First-principles data

Q: What does r²SCAN give for Al5SiS4 [I4/m] (remark: doubtful: this method may have relaxed the cell to another structure than the given one)?
A: The unit cell volume (Z = 2) is 369.7 Å³.

Task: estimate the r²SCAN result for Zn2HfGeO6 [Pna21].
Answer: unit cell volume (40 atoms) 442.4 Å³ and volume per atom 11.06 Å³

Q: What does HSE12 give for Ti2AlC [R3m]?
A: The unit cell volume (hexagonal axes, 12 atoms) is 163.6 Å³.

Q: What does HSEsol give for Cu2SiTe3 [Cc, No. 9]?
A: The unit cell volume is 608.4 Å³, the number of atoms in the cell is 24 and the volume per atom is 25.35 Å³.

Task: estimate the PET-MAD-S 1.6 (machine-learned potential) result for BAlN2 [P3m1, No. 156].
Answer: unit cell volume (Z = 2) 65.25 Å³ and volume per atom 8.156 Å³

Q: What does r²SCANh give for MgSnB2O6 [R-3, No. 148]?
A: The unit cell volume (hexagonal axes, 30 atoms) is 285.3 Å³.

Task: estimate the HSE12 result for B2 IrAl [Pm-3m].
Answer: unit cell volume (2 atoms) 26.44 Å³

Q: What does rev-vdW-DF2 give for Pt2SSe3 [P2/m]?
A: The unit cell volume is 241.8 Å³ and the number of formula units Z is 2.

Task: estimate the GGA-PBE result for wurtzite ZnO.
Answer: unit cell volume (4 atoms) 49.61 Å³

Task: estimate the MACE-MPA-0 (machine-learned potential) result for double perovskite MoFeBa2O6.
Answer: unit cell volume 553.0 Å³ and number of atoms in the cell 40

Q: What does r²SCAN give for Ga2Cu3Pd4 [P-3m1, No. 164]?
A: The unit cell volume is 121.4 Å³ and the number of formula units Z is 1.

Q: What does r²SCAN+rVV10 give for PaBa4N4 [C2/m, No. 12]?
A: The unit cell volume (Z = 2) is 460.6 Å³.